When Zr<sub>2</sub>IrAl<sub>8</sub> [P4/mmm] is calculated with r²SCAN, the Zr 4d partial density of states at the Fermi level per eV per Zr atom is 0.64, the Ir 5d partial density of states at the Fermi level per eV per Ir atom is 0.21 and the Al 3p partial density of states at the Fermi level per eV per Al atom is 0.19. When Ca<sub>8</sub>Pd<sub>3</sub>Ag<sub>2</sub> [Cmmm] is calculated with r²SCAN, the ρλ product along the least favorable axis is 27.4 ×10⁻¹⁶ Ω m². When La<sub>5</sub>Pt<sub>6</sub> [Cmmm] is calculated with r²SCAN, the interband ε<sub>2</sub> at 0.5 eV is 53, the interband ε<sub>2</sub> at 0.75 eV is 24, the interband ε<sub>2</sub> at 1 eV is 15, the interband ε<sub>2</sub> at 1.25 eV is 13, the interband ε<sub>2</sub> at 1.5 eV is 11 and the interband ε<sub>2</sub> at 2 eV is 16. We ran r2SCAN+SOC on electrons in MgP2 [Cmce] and found that its 600 K Seebeck coefficient when doped to 1e+18 carriers per cubic centimeter is -398 μV K⁻¹, its 600 K Seebeck coefficient when doped to 1e+19 carriers per cubic centimeter is -214 μV K⁻¹ and its 600 K Seebeck coefficient when doped to 1e+20 carriers per cubic centimeter is -115 μV K⁻¹. When NbWIr<sub>6</sub> [P-6m2] is calculated with r²SCAN, the unscreened free-electron (Drude) plasma energy is 4.81 eV, the minimum principal-axis bare plasma energy ħω_p,min is 4.45 eV, the lowest plasmon energy ħω_pl is 13.62 eV, the solar-weighted absorptance of an optically thick sample is 41 %, the daylight transmission at 10 nm thickness is 11 % and the bandwidth of hyperbolic dispersion is 0.00 eV. When SnP2N4 [Cmm2] is calculated with r2SCAN shifted to the HSE06 gap, the direct-transition absorption onset at α = 1 × 10⁴ cm⁻¹ is 3.91 eV, the calculated excess of the optical onset over the energy gap is 0.08 eV, the direct-transition absorption onset at α = 10 × 10⁴ cm⁻¹ is 4.07 eV, the direct contribution to the absorption coefficient at 589 nm is 0.00 per μm and the ideal solar cell efficiency for a 0.5 μm thick absorber with direct absorption only is 0.1 %. When FeNi<sub>2</sub>Al<sub>3</sub> [P4/mmm] is calculated with r²SCAN, the shear modulus of elasticity is 100 GPa, the Young's modulus of elasticity is 248 GPa, the Poisson's ratio ν is 0.24, the ρ is 5.96 g/cm3, the bulk modulus is 158 GPa and the universal anisotropy index A^U is 0.78. When Ce(CO3)F [P-62c] is calculated with r2SCAN+U, the formation energy is -3.0 eV/atom. We ran r²SCAN on ScZrCu<sub>2</sub>Sn<sub>2</sub> [P3m1] and found that its ρλ product along the least favorable axis is 25.8 ×10⁻¹⁶ Ω m². When KCoFe<sub>2</sub>Cl<sub>8</sub> [P1] is calculated with r2SCAN+U+rVV10, the T<sub>C</sub> is 73 K, the mean-field ordering temperature is 182 K, the T<sub>CW</sub> is -134 K and the bandwidth of the spin-wave dispersion is 41 meV. When Cs<sub>2</sub>LiVS<sub>4</sub> [Fddd] is calculated with r2SCAN+rVV10, the square root of the a-axis mean-square displacement of Cs at 298 K is 0.197 angstrom, the √⟨u_b²⟩ of Cs at 298 K is 0.180 angstrom, the rms vibrational amplitude of cesium in the c direction at 298 K is 0.158 angstrom, the square root of the a-axis mean-square displacement of Li at 298 K is 0.123 angstrom, the √⟨u_b²⟩ of Li at 298 K is 0.175 angstrom and the rms vibrational amplitude of lithium in the c direction at 298 K is 0.208 angstrom. When La3AsO3 [R-3] is calculated with r²SCAN, the average Bader charge of La is 1.96 e, the average Bader charge of As is -1.72 e and the average Bader charge of O is -1.38 e. When negative charge carriers (e⁻) in SrNb<sub>2</sub>O<sub>3</sub>(PO<sub>4</sub>)<sub>2</sub> [R-3m] is calculated with r2SCAN+SOC, the 600 K Seebeck coefficient when doped to 1e+18 carriers per cubic centimeter is -689 μV K⁻¹, the 600 K Seebeck coefficient when doped to 1e+19 carriers per cubic centimeter is -492 μV K⁻¹, the 600 K Seebeck coefficient when doped to 1e+20 carriers per cubic centimeter is -309 μV K⁻¹ and the 600 K Seebeck coefficient when doped to 1e+21 carriers per cubic centimeter is -183 μV K⁻¹. When Bi<sub>2</sub>Te<sub>2</sub>Se (0001) covered by CoSi (100) is calculated with r2SCAN+rVV10, the shortest film–substrate distance is 2.52 angstrom. When Nb<sub>2</sub>BS [P6<sub>3</sub>/mmc] is calculated with r²SCAN, the shortest Nb–B distance is 2.26 angstrom and the shortest Nb–S distance is 2.61 angstrom. When a magnesium-for-titanium substitution (Mg<sub>Ti</sub>) in anatase (titanium dioxide) is calculated with r²SCAN (remark: the host may rearrange around Mg_Ti(+2); the host may rearrange around Mg_Ti(+1)), the trap level E<sub>t</sub> − E<sub>v</sub> (+2/+1) is -0.06 eV. We ran r2SCAN+U on LiTlNpF6 [P-31c] and found that its mean Bader basin volume V<sub>Bader</sub> of Li is 3.0 Å^3, its mean Bader basin volume V<sub>Bader</sub> of Tl is 32.3 Å^3, its mean Bader basin volume V<sub>Bader</sub> of Np is 17.1 Å^3 and its mean Bader basin volume V<sub>Bader</sub> of F is 17.2 Å^3. When Sc3HfGa2C2 [P3m1] is calculated with SevenNet-l3i5 (machine-learned potential), the cell volume per atom is 17 Å³/atom. We ran r²SCAN on Cs<sub>2</sub>K<sub>2</sub>CdAsP [R-3m] (R-3m order with 100% unlike pairs) and found that its calculated bandgap energy is 0.9 eV. When SrSnO2 [C2/c] is calculated with HSE06 with spin-orbit coupling where it matters, averaged at 300 K, over all directions, the avg. m<sub>h</sub>* at the HSE06 level is 0.74 m0. We ran r²SCAN on Sr<sub>2</sub>Zn<sub>4</sub>In<sub>3</sub>Sn [P-4m2] and found that its Sr 4d partial density of states at the Fermi level per eV per Sr atom is 0.37, its Zn 3d partial density of states at the Fermi level per eV per Zn atom is 0.010, its In 5s partial density of states at the Fermi level per eV per In atom is 0.059, its In 5p partial density of states at the Fermi level per eV per In atom is 0.50, its Sn 5s partial density of states at the Fermi level per eV per Sn atom is 0.075 and its Sn 5p partial density of states at the Fermi level per eV per Sn atom is 0.38. When NaAg<sub>3</sub>HfS<sub>4</sub> [P-43m] is calculated with HSE, the calculated widest gap in the density of states around E<sub>F</sub> is 2.394 eV and the calculated HOMO-LUMO gap is 2.394 eV. When SrAu<sub>5</sub>Ge<sub>2</sub> [Immm] is calculated with r²SCAN, the average Bader charge of Sr is 1.50 e, the average Bader charge of Au is -0.44 e and the average Bader charge of Ge is 0.34 e. When KZnP [P63/mmc] (at 600 K) is calculated with r²SCAN, the cutoff frequency for 50% of the phonon heat transport is 77 cm^-1 and the cutoff frequency for 90% of the phonon heat transport is 154 cm^-1.